Simulation summary

* CoFe₂As₂P₄ (P1̄, No. 2): DFT (r2SCAN) cell volume 242.5 Å³, number of formula units Z 2
* C₂₃H₁₁F₅O₂S₂ (P1̄, No. 2): PET-OMat-S+D3(BJ) (machine-learned potential) (remark: doubtful: the cell isn't fully relaxed) unit-cell volume 922.3 Å³, number of formula units Z 2
* AlRh₂Li (Fm3̄m, No. 225): DFT (PBEsol) conventional cell volume 200.5 Å³, number of formula units Z 4
* CuMnHf₂ (P4/mmm, No. 123): DFT (r2SCAN) unit cell volume (4 atoms) 69.20 Å³, volume per atom 17.30 Å³